Simulation summary

Within r2SCAN, Lu2O3 (space group Ia-3) is found to have a net spin moment of 0.00 Bohr magnetons per atom.

WFeCoSi (space group F-43m) (on the lattice of NbFeCoSi) was studied in HSE06, where its net spin moment equals 0.73 Bohr magnetons per atom.

Within HSE06, potassium copper oxide (KCuO) (space group Cmcm) is found to have a net spin moment of 0.00 Bohr magnetons per atom.

titanium mercury boride (Ti3Hg3B4) (space group P-3m1) was studied in r2SCAN, where its net spin moment equals 0.00 Bohr magnetons per atom.

iron carbide (Fe8C) (space group I4/mmm) was studied in r2SCAN, where its net spin moment equals 2.24 Bohr magnetons per atom.

Within r2SCAN+U, silver iron molybdenum oxide (AgFe2Mo3O12) (space group P-1) is found to have a net spin moment of 0.00 Bohr magnetons per atom.

Within r2SCAN, NdB3C3 (space group R-3c) (remark: 4f moments left out) is found to have a net spin moment of 0.00 Bohr magnetons per atom.

Na6Cd9TiSn2O18 (space group C2) was studied in r2SCAN, where its net spin moment equals 0.00 Bohr magnetons per atom.

MnTi15S32 (space group Cm) was studied in r2SCAN (remark: the magnetic order is undecided), where its net spin moment equals 0.06 Bohr magnetons per atom.

Within r2SCAN, ScMoSbO6 (space group P-1) is found to have a net spin moment of 0.00 Bohr magnetons per atom.

Within r2SCAN+U, ordered Hf0.5Ti0.5F3 (space group R-3m) is found to have a net spin moment of 0.00 Bohr magnetons per atom.

kotoite (Mg3(BO3)2) was studied in r2SCAN+rVV10, where its net spin moment equals 0.00 Bohr magnetons per atom.